DFT results

Within PBE+U, NiTcO3 (nickel technetium oxide) (space group R-3, #148) is found to have a net magnetic moment of 0.00 μB per formula unit.
intermetallic ScTi4Ni5 (space group P4/mmm, #123) was studied in DFT-r2SCAN, where its net magnetic moment equals 0.00 μB per formula unit.
K2USi6O15 (space group C2/c, #15) was studied in r2SCAN+U, where its net magnetic moment equals 2.00 μB per formula unit.
Bi2(IO3)3(IO4) (space group P212121, #19) was studied in DFT-r2SCAN, where its net magnetic moment equals 0.00 μB per formula unit.